{"formula": "Mn3CoAg3O8", "sg": "P-1", "xc": "PBE+U", "volume of the conventional unit cell [Å³]": 198.8, "number of atoms in the cell": 15, "volume per atom [Å³]": 13.25}
{"formula": "monoclinic ferric arsenate", "sg": "P2_1/c", "xc": "hybrid DFT (HSE06)", "remark": "not the ground state", "cell volume (Z = 4) [Å³]": 303.6}
{"formula": "rock salt indium nitride", "xc": "optB88-vdW", "unit-cell volume (8 atoms) [Å³]": 106.2}
{"formula": "TiSe2 (titanium diselenide)", "sg": "Pnma", "xc": "r2SCAN+rVV10", "unit cell volume (12 atoms) [Å³]": 268.1}
{"formula": "CuGaTi2Se6", "sg": "R3", "xc": "MACE-MPA-0 (machine-learned potential)", "unit cell volume (hexagonal axes, Z = 3) [Å³]": 633.0, "volume per atom [Å³]": 21.10}
{"formula": "HoCrO4", "sg": "P21/c", "xc": "DFT (r2SCAN)", "unit cell volume (Z = 4) [Å³]": 288.5, "volume per atom [Å³]": 12.02}
{"formula": "LiNaGa2S4", "sg": "I-4", "xc": "PET-OMat-S (machine-learned potential)", "unit cell volume (16 atoms) [Å³]": 356.7}
{"formula": "Ca3LaY4C16", "sg": "I4mm", "xc": "DFT (PBEsol)", "unit cell volume (48 atoms) [Å³]": 692.5}
{"formula": "CdHg2S3", "sg": "I-4m2", "xc": "Stillinger-Weber (force field)", "volume of the unit cell [Å³]": 300.4, "number of formula units Z": 2}
{"formula": "tetragonal germania", "xc": "DFT (PBE)", "unit cell volume [Å³]": 58.62, "number of formula units Z": 2}
{"formula": "ilmenite zinc metastannate", "xc": "MACE-MPA-0 (machine-learned potential)", "volume of the unit cell (hexagonal axes) [Å³]": 356.7, "number of formula units Z": 6}
{"formula": "B1 scandium nitride", "xc": "DFT (PBE)", "unit cell volume (8 atoms) [Å³]": 91.49, "volume per atom [Å³]": 11.44}
{"formula": "Ca2Rh2PdSi", "sg": "C2/m", "xc": "DFT (r2SCAN)", "cell volume V [Å³]": 209.0, "number of formula units Z": 2}
{"formula": "LaRuRh2B", "sg": "P4/mmm", "xc": "DFT (r2SCAN)", "conventional cell volume (5 atoms) [Å³]": 77.09}
{"formula": "Co2Pt3Cu", "sg": "P4/mmm", "xc": "hybrid DFT (HSE06)", "cell volume V [Å³]": 84.00, "number of formula units Z": 1}
{"formula": "Ta2Nb3VC3", "sg": "P3m1", "xc": "BEEF-vdW", "unit cell volume (Z = 1) [Å³]": 122.3}
{"formula": "GaHfSbO6", "sg": "P212121", "xc": "r2SCAN+rVV10", "volume of the conventional unit cell [Å³]": 400.0, "number of atoms in the cell": 36}
{"formula": "Li2H4TeO6", "sg": "C2/m", "xc": "r2SCAN+rVV10", "unit cell volume (Z = 2) [Å³]": 224.4, "volume per atom [Å³]": 8.630}
{"formula": "NbAu", "sg": "P4/nmm", "xc": "DFT (r2SCAN)", "unit cell volume [Å³]": 71.08, "number of formula units Z": 2}
{"formula": "Pd2CuHg2", "sg": "Cmmm", "xc": "DFT (r2SCAN)", "conventional cell volume [Å³]": 171.4, "number of formula units Z": 2}
{"formula": "ZrRuRhGa", "sg": "F-43m", "xc": "PET-OMat-S (machine-learned potential)", "volume of the conventional unit cell [Å³]": 250.7, "number of atoms in the cell": 16}
{"formula": "ScIn2GaO6", "sg": "R3", "xc": "DFT (PBE)", "cell volume (hexagonal axes) [Å³]": 361.2, "number of atoms in the cell": 30, "volume per atom [Å³]": 12.04}
{"formula": "HgZnSSe", "sg": "P3m1", "xc": "LAK", "cell volume [Å³]": 101.7, "number of formula units Z": 1}
{"formula": "Rh3PtAl4", "sg": "I4/mmm", "xc": "DFT (r2SCAN)", "unit cell volume (Z = 2) [Å³]": 216.3}